Computed values

Within r²SCAN and r²SCAN+rVV10, Janus SSeSn is found to have a largest linear electro-optic coefficient of 1.64 pm/V, a max. electro-optic FOM (n³r) of 39.2 pm/V and a max. EO figure of merit n³r/εr (εr parallel to the field) of 3.02 pm/V.

Within r2SCAN, half-Heusler CoSnTa is found to have a largest linear electro-optic coefficient of 1.87 pm/V, a max. electro-optic FOM (n³r) of 160 pm/V, a max. EO figure of merit n³r/εr (εr parallel to the field) of 5.42 pm/V and an index of refraction of 4.402.

B2BaHfO6 (R-3c) was studied in r2SCAN, where its largest linear electro-optic coefficient equals 0.00 pm/V, its max. electro-optic FOM (n³r) equals 0.00 pm/V and its max. EO figure of merit n³r/εr (εr parallel to the field) equals 0.00 pm/V.

Within r²SCAN and r²SCAN+rVV10, Ca2MgSbAs (Cmc21) is found to have a largest linear electro-optic coefficient of 1.28 pm/V, a max. electro-optic FOM (n³r) of 30.8 pm/V and a max. EO figure of merit n³r/εr (εr parallel to the field) of 2.09 pm/V.

CdHg2S4Zn (I-42m) was studied in r2SCAN, where its largest linear electro-optic coefficient equals 11.1 pm/V, its max. electro-optic FOM (n³r) equals 215 pm/V and its max. EO figure of merit n³r/εr (εr parallel to the field) equals 13.6 pm/V.

tetragonal O3PbTi (P4mm) was studied in r2SCAN, where its largest linear electro-optic coefficient equals 16.3 pm/V, its max. electro-optic FOM (n³r) equals 234 pm/V and its max. EO figure of merit n³r/εr (εr parallel to the field) equals 7.49 pm/V.

Within r2SCAN, AsCsF4 (P21) is found to have a largest linear electro-optic coefficient of 1.04 pm/V, a max. electro-optic FOM (n³r) of 3.24 pm/V and a max. EO figure of merit n³r/εr (εr parallel to the field) of 0.68 pm/V.

ordered Hf0.75Zr0.25O2 (I-42m) was studied in r2SCAN, where its largest linear electro-optic coefficient equals 0.40 pm/V, its max. electro-optic FOM (n³r) equals 4.18 pm/V and its max. EO figure of merit n³r/εr (εr parallel to the field) equals 0.21 pm/V.

Within r²SCAN and r²SCAN+rVV10, half-Heusler RhSbTh is found to have a largest linear electro-optic coefficient of 0.96 pm/V, a max. electro-optic FOM (n³r) of 73.0 pm/V, a max. EO figure of merit n³r/εr (εr parallel to the field) of 2.89 pm/V and an index of refraction of 4.24.

Within r²SCAN and r²SCAN+rVV10, AgIn5Se8 (P-42m) is found to have a largest linear electro-optic coefficient of 5.69 pm/V, a max. electro-optic FOM (n³r) of 113 pm/V and a max. EO figure of merit n³r/εr (εr parallel to the field) of 10.2 pm/V.

Within r²SCAN and r²SCAN+rVV10, MgCd4S5 (R3m) is found to have a largest linear electro-optic coefficient of 3.13 pm/V, a max. electro-optic FOM (n³r) of 36.0 pm/V and a max. EO figure of merit n³r/εr (εr parallel to the field) of 4.34 pm/V.

Within r2SCAN, Ba12Cl5F19 (P-62m) is found to have a largest linear electro-optic coefficient of 0.15 pm/V, a max. electro-optic FOM (n³r) of 0.63 pm/V and a max. EO figure of merit n³r/εr (εr parallel to the field) of 0.07 pm/V.